r²SCAN+rVV10 with HSE06 band edges gives a trigonal Ag<sub>2</sub>BaS<sub>2</sub>(0001)/rhombohedral ZnTiO<sub>3</sub>(0001) stack a barrier height for holes going from Ag<sub>2</sub>BaS<sub>2</sub> to ZnTiO<sub>3</sub> of 1.29 eV and a barrier height for electrons going from ZnTiO<sub>3</sub> to Ag<sub>2</sub>BaS<sub>2</sub> of -1.48 eV. r²SCAN+rVV10 with HSE06 band edges gives an α-Mg<sub>3</sub>Sb<sub>2</sub>(10-11)/TiSi2-type RuAl<sub>2</sub>(001) stack a barrier height for holes going from Mg<sub>3</sub>Sb<sub>2</sub> to RuAl<sub>2</sub> of -0.88 eV and a barrier height for electrons going from RuAl<sub>2</sub> to Mg<sub>3</sub>Sb<sub>2</sub> of -0.95 eV.